## ScCl (R-3m, rhombohedral)
r2SCAN meta-GGA results
root-mean-square Fermi speed ⟨v_F²⟩^(1/2): 1.40 10⁵ m/s
plasma frequency ωp along a: 1.47 eV
plasma frequency for light polarized along b: 1.47 eV
c-axis plasma frequency: 0.44 eV

## SrNi4P12 (Im-3)
r2SCAN meta-GGA results
root-mean-square Fermi speed ⟨v_F²⟩^(1/2): 3.04 10⁵ m/s

## cubic perovskite BaNbO3 (Pm-3m)
r2SCAN meta-GGA results
root-mean-square Fermi speed ⟨v_F²⟩^(1/2): 6.82 10⁵ m/s
plasma frequency ωp along a: 4.69 eV
plasma frequency for light polarized along b: 4.69 eV
c-axis plasma frequency: 4.69 eV

## A15 Nb3Sn
r2SCAN meta-GGA results
root-mean-square Fermi speed ⟨v_F²⟩^(1/2): 2.63 10⁵ m/s

## TiTaCS2 (Pnma)
r2SCAN meta-GGA results
root-mean-square Fermi speed ⟨v_F²⟩^(1/2): 6.00 10⁵ m/s
plasma frequency ωp along a: 4.80 eV
plasma frequency for light polarized along b: 4.42 eV
c-axis plasma frequency: 0.71 eV

## MgSn3 (Pm-3m, cubic)
r2SCAN meta-GGA results
root-mean-square Fermi speed ⟨v_F²⟩^(1/2): 12.26 10⁵ m/s
plasma frequency ωp along a: 7.28 eV
plasma frequency for light polarized along b: 7.28 eV
c-axis plasma frequency: 7.28 eV

## MgCu4P2 (P42/mnm, tetragonal)
r2SCAN meta-GGA results
root-mean-square Fermi speed ⟨v_F²⟩^(1/2): 5.85 10⁵ m/s
plasma frequency ωp along a: 2.59 eV
plasma frequency for light polarized along b: 2.59 eV
c-axis plasma frequency: 3.98 eV

## RuP (Pnma, orthorhombic)
r2SCAN meta-GGA results
root-mean-square Fermi speed ⟨v_F²⟩^(1/2): 3.33 10⁵ m/s
plasma frequency ωp along a: 1.98 eV
plasma frequency for light polarized along b: 1.58 eV
c-axis plasma frequency: 2.39 eV

## Nb5Si3 (I4/mcm, tetragonal)
r2SCAN meta-GGA results
root-mean-square Fermi speed ⟨v_F²⟩^(1/2): 3.39 10⁵ m/s
plasma frequency ωp along a: 3.07 eV
plasma frequency for light polarized along b: 3.07 eV
c-axis plasma frequency: 2.84 eV